Calculations on double perovskite Ba₂MgWO₆ [Fm-3m] (T = 300 K) with r2SCAN yield a frequency below which phonons contribute 50% of κ_L in 100 nm grains of 86 1/cm and a frequency below which phonons contribute 90% of κ_L in 100 nm grains of 345 1/cm.
With r2SCAN, we obtain for monoclinic Ca₂ScVO₆ [P2₁/c] a number of 3d electrons per scandium atom in filled states of 1.2, a band center ε_3d − E_VBM of occupied Sc states of -2.43 eV, a number of 3d electrons per vanadium atom in filled states of 2.8, a band center ε_3d − E_VBM of occupied V states of -3.48 eV, a number of 2p electrons per oxygen atom in filled states of 5.0 and a band center ε_2p − E_VBM of occupied O states of -1.87 eV.
With r2SCAN, we obtain for orthorhombic HoPtGe₂ [Immm] a mean Bader effective charge Q_B of Ho of 1.67 e, a mean Bader effective charge Q_B of Pt of -1.38 e and a mean Bader effective charge Q_B of Ge of -0.15 e.
Calculations on n-type carriers in monoclinic HgMoO₄ [C2/c] with HSE06 + spin-orbit coupling yield a largest ratio of power factor to scattering time at 300 K with a thermopower of at least 100 μV/K in magnitude of 26 ×10¹⁰ W/(m K² s).
Calculations on monoclinic C₆H₈As₂ [P2₁/c] with rVV10 yield an incompressibility of 13 GPa.
Calculations on Hg3Te2Se [Imm2] with r2SCAN+rVV10 yield a volume-normalised absorption cross-section of a small spherical particle in water over 400–700 nm of 13 μm²/μm³ and a volume-normalised absorption cross-section of a small spherical particle in water over 700–1350 nm of 2.8 μm²/μm³.
Calculations on Mn23B2C4 [Imm2] with r2SCAN yield a volume magnetization μ_0M of 0.017 T and a Fermi-level spin polarization of 1 %.
With HSE06 + spin-orbit coupling, we obtain for the AlP₀.₈₁₂₅As₀.₁₈₇₅/Ga₀.₁₂₅In₀.₈₇₅P interface, (110) orientation, at the in-plane lattice constant of GaAs a conduction band offset of Ga0.125In0.875P with respect to AlP0.8125As0.1875 of 0.023 eV, a valence band offset of AlP0.8125As0.1875 with respect to Ga0.125In0.875P of -0.536 eV, a calculated band gap of AlP0.8125As0.1875 of 1.998 eV and a calculated band gap of Ga0.125In0.875P of 1.484 eV.